Simulation summary

| Compound | Symmetry | Theory | Cell volume [Å³] | Number of formula units Z |
|---|---|---|---|---|
| Lu2B | Fm-3m, #225 | SevenNet-l3i5 (machine-learned potential) | 246.3 | 4 |